Compound & Symmetry & System & Functional & Remark & Electron effective mass m* [m_0] \\
\hline
C4H6O2Se2 & P-1 & on the lattice of C4H6O2S2 & r²SCAN+D4 & doubtful & 3.57 \\